DFT results

compound; space group; theory; result
Ba4 Ca3 Sr2; C2/m; r²SCAN+rVV10; volume of the unit cell (Z = 2) 975.2 Å³
Ge3 Mg2 O8; P6_3mc; SevenNet-l3i5 (machine-learned potential); "volume of the unit cell 278.0 Å³; number of formula units Z 2; volume per atom 10.69 Å³"
wollastonite (calcium metasilicate); P-1; r2SCAN; volume of the unit cell (30 atoms) 396.9 Å³
NaCrGe2O6; C2/c; r2SCAN; volume of the unit cell (Z = 4) 456.8 Å³
Ba2Mg17; R-3m; r2SCAN; "volume of the unit cell (hexagonal axes) 1517 Å³; number of atoms in the cell 57"
Zr2HfCN2; I4/mmm; PBE; "volume of the unit cell (Z = 2) 147.4 Å³; volume per atom 12.28 Å³"
As2 In1 Tl1; P4/mmm; PBE; "volume of the unit cell (Z = 1) 106.3 Å³; volume per atom 26.58 Å³"
C1 Ge3 Si2; Imm2; PBEsol; volume of the unit cell (Z = 2) 213.2 Å³